Computed values

Formula & Space group & Method & Remark & Result \\
\hline
MnFeCo$_2$ & Cmm2, orthorhombic & revPBE & another spin order may be lower & total spin moment 7.70 μB/formula unit \\
KTlBr$_4$ & Pnma, orthorhombic & r2SCAN+rVV10 & - & magnetic moment 0.00 μB/formula unit \\
Bi$_2$Co$_4$O$_9$ & Pbam, orthorhombic & r²SCAN & - & total spin moment per formula unit 0.00 μB \\
Mg$_2$CdTe$_3$ & P4$_2$/mmc, tetragonal & HSE & - & total magnetic moment 0.00 μB per formula unit \\
Nb$_2$VB$_6$ & P6/mmm, hexagonal & r²SCAN & - & net moment per formula unit 0.00 μB \\
La$_2$IrPd$_3$Ge$_4$ & P$\bar{4}$m2, tetragonal & r²SCAN & - & total spin moment 0.00 μB per formula unit \\
TiV2S7 & P21/m & r2SCAN+rVV10 & the magnetic order is undecided & total magnetic moment per formula unit 2.0 μB \\
L10 NiFe & - & GGA-PBEsol & - & net moment per formula unit 3.27 μB \\
Li$_7$AlNb$_2$O$_{10}$ & P1, triclinic & r²SCAN & - & net moment 0.00 μB/formula unit \\
orthorhombic C13H9CoNO5 & Imma & r2SCAN+rVV10 & - & net magnetic moment 0.00 μB/formula unit \\
Co2Ni6Ir & C2/m & r²SCAN & - & magnetic moment per formula unit 9.19 μB \\
Ba$_2$InO$_3$Cl & P4/nmm, tetragonal & r²SCAN & - & M$_{tot}$ per f.u. 0.00 Bohr magnetons \\
MnCN2 & P-6m2 & LDA & - & magnetic moment 0.00 μB per formula unit \\
Cu$_2$Zn$_2$Al$_4$Te$_9$ & P1, triclinic & r2SCAN+rVV10 & - & M$_{tot}$ per f.u. 0.00 Bohr magnetons \\
Cd$_8$Zn$_{23}$FeTe$_{32}$ & P$\bar{4}$2m, tetragonal & r2SCAN+rVV10 & the magnetic order is undecided & net magnetic moment 0.00 μB per formula unit \\
CuAlBr$_2$Cl$_2$ & C2, monoclinic & r2SCAN+D4 & - & magnetic moment 0.00 μB per formula unit \\